| formula | symmetry | method | result |
|---|---|---|---|
| Ba3Ga4Si2 | C2/m | SevenNet-l3i5 (machine-learned potential) | unit cell volume 505.9 Å³; number of atoms in the cell 18 |
| Ga-III | - | PET-MAD-S 1.6 (machine-learned potential) | unit cell volume (2 atoms) 35.65 Å³; volume per atom 17.82 Å³ |